Rhodium on the mercury site (Rh_Hg) in Hg1 Rh2 Se4 (No. 227) was studied in r2SCAN with HSE06 band edges, where its ZPL (h⁺ capture at q = -1) equals 0.75 eV, its reorganization energy for hole capture by the q = -1 defect equals 0.07 eV, its vertical emission energy for radiative hole capture by the -1 state equals 0.68 eV and its emission linewidth at 300 K for hole capture by the -1 charge state equals 0.14 eV.